{"formula": "calcite-type ScBO3", "sg": "R-3c", "xc": "RPBE", "unit cell volume (hexagonal axes, 30 atoms) [Å³]": 316.0}
{"formula": "CaPdAl", "sg": "P4/nmm", "xc": "HSE", "unit cell volume (Z = 2) [Å³]": 130.5}